Computed values

| Formula | Symmetry | Functional | Plasma energy ħω_p [eV] | RMS Fermi velocity [×10⁵ m/s] | Product of resistivity and mean free path [×10⁻¹⁶ Ω m²] | Minimum plasma frequency [eV] | ω_p,max [eV] | Figure of merit ρλ along the optimal transport axis [×10⁻¹⁶ Ω m²] |
|---|---|---|---|---|---|---|---|---|
| AgTeF6 | P-31c | DFT (r2SCAN) | 2.05 | 3.51 | 42.0 | 1.86 | 2.38 | 31.6 |
| Sc5Si2Te | I4/mcm, no. 140 | DFT (r2SCAN) | 2.13 | 2.16 | 25.7 | 1.95 | 2.21 | 24.7 |